MgCuW$_2$O$_8$ (magnesium copper tungsten oxide) (No. 3)
functional: PBEsol
conventional cell volume (Z = 1): 129.9 Å³

intermetallic VMo$_3$ (No. 71)
functional: r2SCAN
cell volume: 120.0 Å³
number of atoms in the cell: 8

Mg$_4$N (magnesium nitride) (No. 221)
functional: PBE
volume of the conventional unit cell: 85.90 Å³
number of atoms in the cell: 5

Ta$_2$Si$_3$C$_5$ (No. 156)
functional: SevenNet-l3i5 (machine-learned potential)
unit cell volume (Z = 1): 119.4 Å³

CSi$_5$ (No. 156)
functional: GFN1-xTB (tight binding)
cell volume V: 109.8 Å³
number of atoms in the cell: 6

BaCO$_3$ (No. 160)
functional: HSEsol
unit cell volume (hexagonal axes): 218.8 Å³
number of atoms in the cell: 15

GaAuSeS (No. 5)
functional: PBEsol
unit cell volume (16 atoms): 390.4 Å³
volume per atom: 24.40 Å³

Ni$_2$BaSiO$_6$ (No. 13)
functional: r²SCAN+U
volume of the conventional unit cell (Z = 8): 1009 Å³

intermetallic Co$_2$FeNi (No. 25)
functional: PBEsol
conventional cell volume (4 atoms): 42.13 Å³
volume per atom: 10.53 Å³

Ba$_6$AlBiSb (barium aluminum bismuth antimonide) (No. 174)
functional: r2SCAN
volume of the unit cell: 394.2 Å³
number of atoms in the cell: 9

PbSn$_4$Te$_5$ (lead tin telluride) (No. 139)
functional: PBEsol
unit-cell volume (Z = 2): 632.1 Å³
volume per atom: 31.61 Å³

BaNi$_2$V$_2$O$_8$ (barium nickel vanadium oxide) (No. 148)
functional: CHGNet 0.3.0 (machine-learned potential)
volume of the unit cell (hexagonal axes, 39 atoms): 522.9 Å³
volume per atom: 13.41 Å³